Computed values

compound & symmetry & method & volume of the unit cell (Z = 2) [Å³] & volume per atom [Å³] \\
\hline
ZnMg2N2 & I4/mmm & DFT (r2SCAN) & 118.7 & 11.87 \\